Simulation summary

Q: What does DFT-PBE give for CuAu-type InGaP2?
A: The volume of the unit cell is 94.17 Å³, the number of formula units Z is 1 and the volume per atom is 23.54 Å³.

Task: estimate the SCAN+rVV10 result for F8 Mg1 Nb1 O2 V1 (Cm).
Answer: volume of the conventional unit cell (26 atoms) 373.2 Å³

Q: What does DFT-PBE give for Mg1 O3 Zn2 (Cm)?
A: The cell volume is 295.7 Å³ and the number of formula units Z is 4.

Q: What does rev-vdW-DF2 give for Pt4 Se7 Te1 (Cm)?
A: The unit cell volume is 509.1 Å³, the number of formula units Z is 2 and the volume per atom is 21.21 Å³.